crystal; space group; system; functional; remark; strain along the (11-20) plane normal [%]
alpha-GaN; -; ε_biax = +1.6% in the (11-20) plane; GGA-PBEsol; doubtful; -0.969
AlB2-type NbB2; P6/mmm, #191; ε_biax = +2% in the (11-20) plane; GGA-PBEsol; -; -0.982
wurtzite BP; P63mc; +0.8% biaxial strain in the (11-20) plane; GGA-PBEsol; -; -0.168
nickeline (NiAs); P63/mmc; +1% biaxial strain in the (11-20) plane; GGA-PBEsol; -; -1.187